DFT results

Crystal; Symmetry; Method; Magnetic moment [μB/atom]
CsMgBeClF4; No. 160; HSE06; 0.00
In5Te; Cm; r²SCAN; 0.00
Ni12In3Sn; No. 123; HSEsol; 0.36
Na3U3TaN8; No. 166; r²SCAN; 0.00